* Pt8In2P (space group P4/mmm): r²SCAN net magnetic moment 0.00 μB per formula unit